Compound & Theory & Remark & Result \\
\hline
GeBi2Te4 on SnSe2 & r2SCAN+rVV10 & - & E_bind 13.78 meV Å⁻²; vertical distance between the layers 3.523 Å; potential step due to the interface dipole -0.149 eV \\
HfSe3 on PtTe2 & r2SCAN+rVV10 & unreliable, as it has next to no gap & E_bind 16.35 meV Å⁻²; vertical distance between the layers 3.605 Å; potential step due to the interface dipole 0.163 eV \\
GaS/PbBi₂Te₄ vdW heterojunction & r2SCAN+rVV10 & - & E_bind 12.85 meV Å⁻²; vertical distance between the layers 3.554 Å \\
WSSe/MoₓW₁₋ₓTe₂ (x = 0.75) vdW heterojunction & r2SCAN+rVV10 & - & E_bind 17.46 meV Å⁻²; vertical distance between the layers 3.746 Å; potential step due to the interface dipole 0.011 eV \\